Formula  Space group  Case  Functional  Result
InBPSb  R3m, rhombohedral  (0001)-plane biaxial strain: +3%  HSE06@PBE  calculated bandgap 0.95 eV
Ir2Os3ReO12  P2/m, monoclinic  -  DFT-PBEsol  theoretical density 11.61 g/cm3; density of states at the Fermi level 0.39 per eV per atom